With r²SCAN, we obtain for tetragonal Ge2TaTi2 (P4/mbm, no. 127) an elastic shear modulus of 98 GPa and a Young's modulus of 244 GPa. Calculations on tetragonal Ca2Ir4NiP3 (P-4m2, no. 115) with r²SCAN yield a Ca 3d partial density of states at the Fermi level per eV per Ca atom of 0.33, a Ni 3d partial density of states at the Fermi level per eV per Ni atom of 0.73, an Ir 5d partial density of states at the Fermi level per eV per Ir atom of 0.45 and a P 3p partial density of states at the Fermi level per eV per P atom of 0.42. With r2SCAN+rVV10 with HSE06 band edges, we obtain for an Ag (110) contact on BaMgF4 (010) (remark: this method failed a lab check: a barrier's change between two metals on one substrate) a Schottky barrier height for electrons of 2.75 eV and a Schottky barrier height for holes of 6.72 eV. Calculations on electrons in CuBeGaSe3 (Cm) with HSE06+SOC yield a maximum S²σ/τ at room temperature for abs(S) ≥ 100 μV/K of 3.6 ×10¹⁰ W/(m K² s) and a maximum S²σ/τ at 600 K for abs(S) ≥ 100 μV/K of 18 ×10¹⁰ W/(m K² s). Calculations on holes in GeSe2 (Ibam) with HSE06+SOC yield a thermoelectric power at room temperature and a carrier density of 1e+18 cm⁻³ of 440 μV K⁻¹, a thermoelectric power at room temperature and a carrier density of 1e+19 cm⁻³ of 251 μV K⁻¹, a thermoelectric power at room temperature and a carrier density of 1e+20 cm⁻³ of 132 μV K⁻¹ and a thermoelectric power at room temperature and a carrier density of 1e+21 cm⁻³ of 86 μV K⁻¹. Calculations on cubic Ba2IrMgO6 (Fm-3m, no. 225) with r²SCAN yield a distance between the nearest iridium and oxygen atoms of 1.94 Å, a distance between the nearest magnesium and oxygen atoms of 2.10 Å and a distance between the nearest barium and oxygen atoms of 2.86 Å. With r²SCAN, we obtain for monoclinic Ca2MgS6U (P21/c, no. 14) a formation enthalpy of -1.8 eV/atom. Calculations on cubic ordered Zr0.5Ti0.5Zn2 (F-43m, no. 216) with SOGGA11 yield an average DOS within approximately ±0.4 eV of the Fermi level of 0.790 states/eV per atom, a spin polarisation in the vicinity of the Fermi level of -15.86 % and a maximum site-projected spin moment of 0.920 μB.